Calculated properties

Q: What does DFT-r2SCAN give for Ba3AlN3 in P21/c?
A: The energy above the hull (EAH) is 57 meV atom⁻¹, the cohesion energy is 4.33 eV atom⁻¹ and the ρ_calc is 5.80 g cm⁻³.

Task: estimate the r²SCAN+U result for RbCo2O4 in Pmmn.
Answer: mean atoms-in-molecules (AIM) basin volume for Rb 26.1 Å^3, mean atoms-in-molecules (AIM) basin volume for Co 7.0 Å^3 and mean atoms-in-molecules (AIM) basin volume for O 12.4 Å^3

Task: estimate the EAM (force field) result for WMoNiAl in F-43m.
Answer: volume per atom 15.4 Å^3/atom

Q: What does r²SCAN+U give for SrMgCo2F8 in P2/m?
A: The absolute value of eQV_zz/h at the magnesium nucleus is 5.30 MHz, the maximum magnesium nuclear quadrupole resonance (NQR) frequency is 1.56 MHz, the electric field gradient Vzz at Co is 7.90 ×10²¹ V/m², the (Vxx − Vyy)/Vzz at the Co site is 0.85, the absolute value of eQV_zz/h at the cobalt nucleus is 80.2 MHz and the maximum cobalt nuclear quadrupole resonance (NQR) frequency is 15.8 MHz.

Task: estimate the DFT-r2SCAN result for Al0.5Ti0.5O1.75 glass (remark: a learned potential made the glass).
Answer: static dielectric constant ε0 18.123

Q: What does DFT (LDA) give for the O_i (q = 0) defect in WC-type ZrSe (54 atoms/cell)?
A: The electronic DOS in a window of about ±0.4 eV centered on the Fermi energy is 0.210 states/eV per atom.

Task: estimate the r²SCAN+rVV10 result for SrLaAgSeS2 in Cmcm.
Answer: E_f -1.84 eV atom⁻¹

Q: What does DFT-r2SCAN give for Gd4GeO8 in Pnma?
A: The mean vibrational wavenumber of the Gd sublattice is 141 cm⁻¹, the mean vibrational wavenumber of the Ge sublattice is 296 cm⁻¹ and the mean vibrational wavenumber of the O sublattice is 416 cm⁻¹.

Q: What does GAM give for Co3CuMg2 in P3m1 (at 4.5 GPa)?
A: The electronic DOS in a window of about ±0.2 eV centered on the Fermi energy is 0.829 states/eV per atom, the spin polarisation in the vicinity of the Fermi level is -62.02 % and the maximum local spin moment is 1.830 μ_B.

Q: What does GAM give for LiHg2TlTe2Se2 in C2 (remark: without LO-TO splitting)?
A: The highest optical phonon frequency at Γ is 297 cm⁻¹.

Task: estimate the DFT-HSE06 result for GaGeBi2 in Fm-3m.
Answer: E_f 0.30 eV atom⁻¹

Q: What does DFT-PBEsol give for Co4PtNi in P6/mmm (remark: doubtful)?
A: The spin-orbit-induced magnetic anisotropy energy (positive for an easy axis) is -0.352 meV atom⁻¹ and the K_MCA (> 0 for an easy axis) is -4.966 MJ/m³.